When Cd<sub>2</sub>Dy [P6/mmm] is calculated with PBEsol, the intrinsic resistivity at 300 K is 22.5 μΩ cm. We ran HSE06 on V<sub>O</sub> in Ti<sub>3</sub>Pb<sub>2</sub>O<sub>8</sub> [C2/m] (8j site at (0.09, 0.23, 0.89)) (remark: further charges may be stable) and found that its (2+/+) defect level above the top of the valence band is 2.40 eV, its (2+/+) defect level below the bottom of the conduction band is 0.41 eV, its (+/0) defect level above the top of the valence band is 2.71 eV and its (+/0) defect level below the bottom of the conduction band is 0.11 eV. When BaAsF<sub>7</sub> [P-1] is calculated with r2SCAN, the electron occupation of the 2p subshell per fluorine atom is 5.6 and the DOS-weighted average of E − E<sub>VBM</sub> over occupied F 2p states is -3.06 eV. We ran r2SCAN+DMFT at 600 K with a fixed double counting on MgNiPd2 [P4/mmm] (double counting: fixed, bands: r2scan, kelvin: 600) and found that its magnetic-ion character at the poorer band edge in DMFT, set to 0 if gapless or if a wide band determines the gap is 0.00 %.